CdTl₂Te₂ (No. 166), temperature: 300; Boltzmann equation in PET-MAD, on a structure that the potential relaxed and DFT didn't; mean frequency-normalised phonon linewidth at 300 K from MLIP-based Boltzmann transport: 12.80 %